DFT results

Al2SnI8 in C2/m, No. 12; r²SCAN+rVV10; cell volume 927.7 Å³; number of formula units Z 2
IrGa in R-3m, No. 166; MS0; unit-cell volume (hexagonal axes, Z = 3) 83.85 Å³
V2MoCr in Immm, No. 71; PET-OMat-S (machine-learned potential); unit-cell volume (8 atoms) 107.6 Å³
zinc-blende ZnTe; PBEsol; unit cell volume 223.5 Å³; number of atoms in the cell 8; volume per atom 27.94 Å³
Rb3AgO in Pm-3m, No. 221; r2SCAN; volume of the unit cell 173.9 Å³; number of formula units Z 1; volume per atom 34.78 Å³
MgAl2O4 in Pnma; MACE-MPA-0 (machine-learned potential); conventional cell volume 259.9 Å³; number of formula units Z 4
Mg2TiO4 in Imma, No. 74; rigid-ion Morse (force field); volume of the conventional unit cell 614.1 Å³; number of atoms in the cell 56
BiTeCl in P63mc, No. 186; rev-vdW-DF2; conventional cell volume 198.0 Å³; number of atoms in the cell 6
Rb3AgO2 in Ibam; PBEsol; unit cell volume 561.8 Å³; number of formula units Z 4; volume per atom 23.41 Å³
SrMgZrVO6 in F-43m; r2SCAN; cell volume V (40 atoms) 493.5 Å³; volume per atom 12.34 Å³
LiTl2MnCl5 in Cmc21, No. 36; r²SCAN+U+rVV10; cell volume (Z = 4) 912.2 Å³
ZrCuSiAs-type LaZnAsO; HSE06; unit cell volume 153.0 Å³; number of atoms in the cell 8; volume per atom 19.12 Å³